First-principles data

lanthanum manganese cobalt oxide LaMn4Co3O12 (space group Im-3, No. 204)
functional: PBE+U
unit cell volume: 421.2 Å³
number of atoms in the cell: 40

ZnO2 (space group Pa-3)
functional: PET-OMat-S+D3(BJ) (machine-learned potential)
volume of the unit cell: 119.2 Å³
number of atoms in the cell: 12

Hf6PdCu intermetallic (space group I4/mmm, No. 139)
functional: DFT-r2SCAN
cell volume (16 atoms): 315.8 Å³
volume per atom: 19.74 Å³

LiN3Si2 (space group Cmc2_1, No. 36)
functional: r2SCAN+D3(BJ)
unit-cell volume: 229.1 Å³
number of atoms in the cell: 24

strontium calcium zirconium oxide SrCaZr2O6 (space group P4/mmm, No. 123)
functional: DFT-PBEsol
unit cell volume: 138.6 Å³
number of formula units Z: 1
volume per atom: 13.86 Å³

Ag6K3Nb2PS12 (space group I222, No. 23)
functional: MACE-MPA-0 (machine-learned potential)
cell volume V: 1205 Å³
number of atoms in the cell: 48

GeO4Si (space group Cc, No. 9)
functional: DFT-PBE
conventional cell volume: 913.4 Å³
number of formula units Z: 8

Co2AuCu3Sn6 intermetallic (space group P312, No. 149)
functional: DFT-PBEsol
cell volume V: 219.2 Å³
number of atoms in the cell: 12
volume per atom: 18.27 Å³